Compound; Space group; Case; Theory; First inflection point of the S K-edge with a full core hole [eV]; Photon energy of the first S K-edge NEXAFS peak (FCH) [eV]; X-ray absorption cross section at the first maximum of the sulfur K edge in the full-core-hole approximation [Mb]; S K-edge XANES main peak position with a full core hole [eV]
rhombohedral SiS2F12; No. 148; element: S, hole: whole; r2SCAN, with a whole hole; 2477.6; 2478.0; 1.434; 2478.0